Calculated properties

tetragonal Fe$_{2}$Rh$_{8}$Zn$_{2}$SnPb$_{3}$ (I4/mmm), -0.8% uniaxial strain along [001] by PBEsol+DMFT => maximum long-time d-shell magnetic moment in the paramagnetic phase 2.889 μB, highest instantaneous on-site magnetic moment of the d electrons 3.005 μB
tetragonal TiCoCu (I4mm), at 7.5 GPa by PBEsol+DMFT => maximum long-time d-shell magnetic moment in the paramagnetic phase 0.319 μB, highest instantaneous on-site magnetic moment of the d electrons 1.619 μB, quasiparticle mass enhancement 1/Z 1.408
cubic MoCo$_{4}$Pt (F$\bar{4}$3m) by PBEsol+DMFT => maximum long-time d-shell magnetic moment in the paramagnetic phase 0.490 μB, highest instantaneous on-site magnetic moment of the d electrons 1.799 μB, quasiparticle mass enhancement 1/Z 1.679
trigonal Nb$_{2}$Ru (P$\bar{3}$m1) by PBEsol+DMFT => maximum long-time d-shell magnetic moment in the paramagnetic phase 0.050 μB, highest instantaneous on-site magnetic moment of the d electrons 1.724 μB, quasiparticle mass enhancement 1/Z 1.115